First-principles data

crystal; method; strongest infrared line [cm-1]; strongest infrared line's intensity [km/mol]; total infrared intensity [km/mol]; highest polar longitudinal frequency [cm-1]
phe-beryllium phosphorus nitride; r²SCAN; 862; 1788; 9908; 1244